Q: What does r²SCAN give for the (012) facet of Co1 Ni2 Ta1 (Pmmn)?
A: The γ$_{surf}$ is 2.80 J/m2.

Q: What does r²SCAN give for the (001) surface of Mo5SiB2 (I4/mcm) (ending in half a plane of Si over 2 Mo)?
A: The γ$_{surf}$ is 2.83 J/m2.